At the HSE level, an aluminum–yttrium defect pair (Al_{Zr}–Y_{Hf}) in HfZrO₄ (HZO) (space group Pc) (long-range-ordered alloy) shows a binding energy (positive if they attract) (Al_Zr(0) + Y_Hf(0) → Al_Zr–Y_Hf(0)) of 1.34 eV and a binding energy (positive if they attract) (Al_Zr(-1) + Y_Hf(-1) → Al_Zr–Y_Hf(-2)) of -0.01 eV.